C₁₀H₇BrClNO (P1̄) was studied in r2SCAN+rVV10, where its bulk over shear modulus equals 1.97, its longitudinal sound speed equals 3.24 km/s, its transverse sound speed equals 1.78 km/s, its mean sound speed equals 1.99 km/s, its Debye temperature equals 264 K and its minimum lattice thermal conductivity equals 0.75 W/(m K).
Within DFT (r2SCAN), MnNi₄Ga (C2/m) (remark: metallic, and in good metals electrons carry most of the heat) is found to have a bulk over shear modulus of 2.49, a longitudinal sound speed of 5.67 km/s, a transverse sound speed of 2.90 km/s, a mean sound speed of 3.25 km/s, a Debye temperature of 430 K and a minimum lattice thermal conductivity of 1.3 W/(m K).
YAg3Se3 (R-3) was studied in DFT (r2SCAN), where its bulk over shear modulus equals 2.08, its longitudinal sound speed equals 3.42 km/s, its transverse sound speed equals 1.85 km/s, its mean sound speed equals 2.07 km/s, its Debye temperature equals 214 K and its minimum lattice thermal conductivity equals 0.48 W/(m K).
SrPt₃Si₂ (P6/mmm) was studied in DFT (r2SCAN) (remark: metallic, and in good metals electrons carry most of the heat), where its bulk over shear modulus equals 3.74, its longitudinal sound speed equals 4.23 km/s, its transverse sound speed equals 1.88 km/s, its mean sound speed equals 2.12 km/s, its Debye temperature equals 242 K and its minimum lattice thermal conductivity equals 0.66 W/(m K).
Ti₃V₃Pt₂ (R32) was studied in DFT (r2SCAN) (remark: metallic, and in good metals electrons carry most of the heat), where its bulk over shear modulus equals 1.92, its longitudinal sound speed equals 5.68 km/s, its transverse sound speed equals 3.15 km/s, its mean sound speed equals 3.51 km/s, its Debye temperature equals 426 K and its minimum lattice thermal conductivity equals 1.1 W/(m K).
Within DFT (r2SCAN), La₂HfZrP₄ (P2/m) (remark: metallic, and in good metals electrons carry most of the heat) is found to have a bulk over shear modulus of 1.63, a longitudinal sound speed of 5.57 km/s, a transverse sound speed of 3.23 km/s, a mean sound speed of 3.59 km/s, a Debye temperature of 380 K and a minimum lattice thermal conductivity of 0.85 W/(m K).
Within r2SCAN+U, Ni₂O(SO₄) (I4₁/amd) is found to have a bulk over shear modulus of 2.20, a longitudinal sound speed of 7.23 km/s, a transverse sound speed of 3.85 km/s, a mean sound speed of 4.30 km/s, a Debye temperature of 577 K and a minimum lattice thermal conductivity of 1.7 W/(m K).
Ba3LuB9O18 (P63/m) was studied in DFT (r2SCAN), where its bulk over shear modulus equals 1.82, its longitudinal sound speed equals 4.87 km/s, its transverse sound speed equals 2.74 km/s, its mean sound speed equals 3.05 km/s, its Debye temperature equals 396 K and its minimum lattice thermal conductivity equals 1.1 W/(m K).
Within DFT (r2SCAN), EuZn11 (I41/amd) (remark: metallic, and in good metals electrons carry most of the heat) is found to have a bulk over shear modulus of 1.43, a longitudinal sound speed of 4.64 km/s, a transverse sound speed of 2.79 km/s, a mean sound speed of 3.09 km/s, a Debye temperature of 368 K and a minimum lattice thermal conductivity of 0.91 W/(m K).
Within DFT (r2SCAN), Mg2Ga (P-62m) (remark: metallic, and in good metals electrons carry most of the heat) is found to have a bulk over shear modulus of 2.02, a longitudinal sound speed of 5.05 km/s, a transverse sound speed of 2.76 km/s, a mean sound speed of 3.08 km/s, a Debye temperature of 339 K and a minimum lattice thermal conductivity of 0.81 W/(m K).
Within DFT (r2SCAN), V₂MnCo₃Ga₂ (Pn3̄m) (remark: metallic, and in good metals electrons carry most of the heat) is found to have a bulk over shear modulus of 1.65, a longitudinal sound speed of 6.22 km/s, a transverse sound speed of 3.60 km/s, a mean sound speed of 3.99 km/s, a Debye temperature of 521 K and a minimum lattice thermal conductivity of 1.4 W/(m K).
Within DFT (r2SCAN), BaSrZr₂O₆ (P4/mmm) is found to have a bulk over shear modulus of 1.68, a longitudinal sound speed of 7.17 km/s, a transverse sound speed of 4.13 km/s, a mean sound speed of 4.58 km/s, a Debye temperature of 559 K and a minimum lattice thermal conductivity of 1.4 W/(m K).
AgGa₂ (P3̄m1) was studied in DFT (r2SCAN) (remark: metallic, and in good metals electrons carry most of the heat), where its bulk over shear modulus equals 3.12, its longitudinal sound speed equals 3.75 km/s, its transverse sound speed equals 1.78 km/s, its mean sound speed equals 2.00 km/s, its Debye temperature equals 231 K and its minimum lattice thermal conductivity equals 0.61 W/(m K).
Nd₃AgSiS₇ (P6₃) was studied in DFT (r2SCAN), where its bulk over shear modulus equals 1.96, its longitudinal sound speed equals 4.93 km/s, its transverse sound speed equals 2.72 km/s, its mean sound speed equals 3.03 km/s, its Debye temperature equals 321 K and its minimum lattice thermal conductivity equals 0.73 W/(m K).
Y3MgPd2CuAl2 (Amm2) was studied in DFT (r2SCAN) (remark: metallic, and in good metals electrons carry most of the heat), where its bulk over shear modulus equals 2.45, its longitudinal sound speed equals 4.87 km/s, its transverse sound speed equals 2.50 km/s, its mean sound speed equals 2.80 km/s, its Debye temperature equals 307 K and its minimum lattice thermal conductivity equals 0.74 W/(m K).
CaRhTeO6 (P-31c) was studied in DFT (r2SCAN), where its bulk over shear modulus equals 2.03, its longitudinal sound speed equals 5.97 km/s, its transverse sound speed equals 3.25 km/s, its mean sound speed equals 3.63 km/s, its Debye temperature equals 460 K and its minimum lattice thermal conductivity equals 1.3 W/(m K).
Sr₂ScVO₆ (Fm3̄m) was studied in DFT (r2SCAN), where its bulk over shear modulus equals 1.68, its longitudinal sound speed equals 7.85 km/s, its transverse sound speed equals 4.52 km/s, its mean sound speed equals 5.02 km/s, its Debye temperature equals 649 K and its minimum lattice thermal conductivity equals 1.8 W/(m K).
Within DFT (r2SCAN), SrCaLa₂Co (P4/mmm) (remark: metallic, and in good metals electrons carry most of the heat) is found to have a bulk over shear modulus of 1.80, a longitudinal sound speed of 3.49 km/s, a transverse sound speed of 1.97 km/s, a mean sound speed of 2.19 km/s, a Debye temperature of 198 K and a minimum lattice thermal conductivity of 0.38 W/(m K).
Hf2Pt2AlBi (I-42d) was studied in DFT (r2SCAN), where its bulk over shear modulus equals 2.18, its longitudinal sound speed equals 4.20 km/s, its transverse sound speed equals 2.24 km/s, its mean sound speed equals 2.50 km/s, its Debye temperature equals 269 K and its minimum lattice thermal conductivity equals 0.63 W/(m K).
Zn2FeTa2O8 (C2/c) was studied in r2SCAN+U, where its bulk over shear modulus equals 2.87, its longitudinal sound speed equals 5.30 km/s, its transverse sound speed equals 2.58 km/s, its mean sound speed equals 2.90 km/s, its Debye temperature equals 384 K and its minimum lattice thermal conductivity equals 1.2 W/(m K).
Within DFT (r2SCAN), TiTaMn (I4mm) (remark: metallic, and in good metals electrons carry most of the heat) is found to have a bulk over shear modulus of 2.34, a longitudinal sound speed of 5.30 km/s, a transverse sound speed of 2.77 km/s, a mean sound speed of 3.10 km/s, a Debye temperature of 375 K and a minimum lattice thermal conductivity of 1.0 W/(m K).
SrLa₂WO₇ (P2₁/c) was studied in DFT (r2SCAN), where its bulk over shear modulus equals 1.98, its longitudinal sound speed equals 5.02 km/s, its transverse sound speed equals 2.75 km/s, its mean sound speed equals 3.07 km/s, its Debye temperature equals 377 K and its minimum lattice thermal conductivity equals 1.0 W/(m K).
Sc₆P₃Se₂S (C2/m) was studied in DFT (r2SCAN) (remark: metallic, and in good metals electrons carry most of the heat), where its bulk over shear modulus equals 1.44, its longitudinal sound speed equals 6.81 km/s, its transverse sound speed equals 4.09 km/s, its mean sound speed equals 4.52 km/s, its Debye temperature equals 503 K and its minimum lattice thermal conductivity equals 1.2 W/(m K).
CaMo₂O₇ (P2₁) was studied in DFT (r2SCAN), where its bulk over shear modulus equals 1.76, its longitudinal sound speed equals 3.61 km/s, its transverse sound speed equals 2.06 km/s, its mean sound speed equals 2.29 km/s, its Debye temperature equals 257 K and its minimum lattice thermal conductivity equals 0.61 W/(m K).
Within DFT (r2SCAN), Sr₂Pt₄As₂P (I4̄m2) (remark: metallic, and in good metals electrons carry most of the heat) is found to have a bulk over shear modulus of 4.55, a longitudinal sound speed of 3.79 km/s, a transverse sound speed of 1.56 km/s, a mean sound speed of 1.77 km/s, a Debye temperature of 194 K and a minimum lattice thermal conductivity of 0.52 W/(m K).
Sc₅Ni₂Te (I4/mcm) was studied in DFT (r2SCAN) (remark: metallic, and in good metals electrons carry most of the heat), where its bulk over shear modulus equals 2.45, its longitudinal sound speed equals 5.02 km/s, its transverse sound speed equals 2.58 km/s, its mean sound speed equals 2.89 km/s, its Debye temperature equals 318 K and its minimum lattice thermal conductivity equals 0.77 W/(m K).
As2Te2S (R-3m) was studied in r2SCAN+rVV10, where its bulk over shear modulus equals 1.59, its longitudinal sound speed equals 3.48 km/s, its transverse sound speed equals 2.03 km/s, its mean sound speed equals 2.25 km/s, its Debye temperature equals 228 K and its minimum lattice thermal conductivity equals 0.48 W/(m K).
Ce₃CuSiS₇ (P6₃) was studied in DFT (r2SCAN), where its bulk over shear modulus equals 1.85, its longitudinal sound speed equals 4.98 km/s, its transverse sound speed equals 2.79 km/s, its mean sound speed equals 3.11 km/s, its Debye temperature equals 330 K and its minimum lattice thermal conductivity equals 0.75 W/(m K).
Within DFT (r2SCAN), VFeCoNi (Pmmm) (remark: metallic, and in good metals electrons carry most of the heat) is found to have a bulk over shear modulus of 1.65, a longitudinal sound speed of 6.35 km/s, a transverse sound speed of 3.67 km/s, a mean sound speed of 4.08 km/s, a Debye temperature of 541 K and a minimum lattice thermal conductivity of 1.5 W/(m K).
Nb2W2Mo3 (C2/m) was studied in DFT (r2SCAN) (remark: metallic, and in good metals electrons carry most of the heat), where its bulk over shear modulus equals 2.29, its longitudinal sound speed equals 5.75 km/s, its transverse sound speed equals 3.02 km/s, its mean sound speed equals 3.38 km/s, its Debye temperature equals 397 K and its minimum lattice thermal conductivity equals 1.0 W/(m K).
W₂Ni₃Pt₄ (C2/m) was studied in DFT (r2SCAN) (remark: metallic, and in good metals electrons carry most of the heat), where its bulk over shear modulus equals 2.42, its longitudinal sound speed equals 4.98 km/s, its transverse sound speed equals 2.57 km/s, its mean sound speed equals 2.88 km/s, its Debye temperature equals 358 K and its minimum lattice thermal conductivity equals 0.98 W/(m K).
SrPt₂Au₄ (I4/mmm) was studied in DFT (r2SCAN) (remark: metallic, and in good metals electrons carry most of the heat), where its bulk over shear modulus equals 3.79, its longitudinal sound speed equals 3.43 km/s, its transverse sound speed equals 1.52 km/s, its mean sound speed equals 1.71 km/s, its Debye temperature equals 191 K and its minimum lattice thermal conductivity equals 0.50 W/(m K).